Calculated properties

[r2SCAN with HSE06 band edges] CuAlGeS4 (I-4), Sb on Ge's site: 300 K emission peak width (FWHM) for capture of a CBM electron by the +1 charge state = 0.40 eV
[AM05] BaMgPd₂Ag₂ (P-3m1): mean atomic volume = 22.3 Å³ per atom
[r2SCAN] Hf₃CN₂ (Immm): n(Hf 5d) per atom summed over filled states = 2.4, band center ε_5d − EF of occupied Hf states = -4.58 eV, n(C 2p) per atom summed over filled states = 3.4, band center ε_2p − EF of occupied C states = -4.13 eV, n(N 2p) per atom summed over filled states = 4.2, band center ε_2p − EF of occupied N states = -5.53 eV
[PBEsol] Fe₂PtNi₂ (P4mm), Al_Ni defect (site 1 of 4), doped with 25% aluminum (remark: doubtful): electronic density of states near the Fermi level (within about 0.4 eV) = 0.996 states/eV per atom, spin polarization near EF = -35.67 %, net spin magnetic moment per cell = 11.89 μB, maximum local spin moment = 2.688 μB
[r2SCAN] CaTa₄O₁₁ (P6₃22): formation enthalpy = -3.22 eV atom⁻¹
[r2SCAN] La6CoRuIn2 (Fm-3m): La-5d N(EF) per eV per La atom = 0.76, La-4f N(EF) per eV per La atom = 0.11, Co-3d N(EF) per eV per Co atom = 0.23, Ru-4d N(EF) per eV per Ru atom = 0.28, In-5s N(EF) per eV per In atom = 0.013, In-5p N(EF) per eV per In atom = 1.34
[r2SCAN] LaRhS (P-6m2): density of states at the Fermi level = 0.095 per eV per atom
[HSE06] Sr₂Pt₄Zn₃Al (P-4m2): second-order elastic constant C33 = 143.1 GPa, second-order elastic constant C44 = 30.34 GPa, Poisson's ratio (Hill) = 0.357
[DD-RSH-CAM] Sr3B6O11F2 (P21), F vacancy, site 2a at 0.34 0.44 0.9 (remark: further charges may be stable): (0/+) donor level above the valence band = 6.84 eV, (0/+) donor level below the conduction band = 2.98 eV, (-/0) acceptor level above the valence band = 8.20 eV, (-/0) acceptor level below the conduction band = 1.62 eV
[r2SCAN] PdCu₄ (P4₂/m), (001) surface: surface energy = 1.74 J/m²
[HSE06 + SOC] Bi4GeTe7 (P-3m1): σa/τ (undoped, 300 K) = 0.77 ×10¹⁸ per Ω m s, σa/τ (undoped, 600 K) = 2.5 ×10¹⁸ per Ω m s, σa/τ (undoped, 900 K) = 5.2 ×10¹⁸ per Ω m s
[r2SCAN] Hf₂Fe (I4/mcm): formation enthalpy = 0.00 eV atom⁻¹